Task: estimate the HLE17 result for RbKCd₂Cl₄Br₂ (I4/mmm, No. 139) (remark: doubtful).
Answer: harmonic average of the effective mass of holes over crystal directions 1.892 mₑ